Simulation summary

Li4YCuSn2 (R3m, no. 160) / DFT-r2SCAN / volume of the conventional unit cell (hexagonal axes, Z = 3): 428.4 Å³ / volume per atom: 17.85 Å³